* W$_3$FeB$_4$ [Pmm2]: r2SCAN meta-GGA magnetic moment per atom 0.00 Bohr magnetons per atom